| Compound | Space group | Theory | Remark | Undoped Seebeck coefficient at 600 K [μV K⁻¹] | Undoped Seebeck coefficient at 900 K [μV K⁻¹] |
|---|---|---|---|---|---|
| stannite CuZn2GaSe4 | I-42m | r2SCAN with spin–orbit coupling | The undoped crystal's own electrons and holes change the coefficient by 10 μV/K or more up to 10¹⁸ per cm³ at 900 K, and the second set's often at heavier doping and lower temperature too. Those values hang on the gap, and on giving electrons and holes the same relaxation time. r2SCAN usually makes a gap too narrow. HSE06 gives these bands a gap of 1.73 eV | -654 | -432 |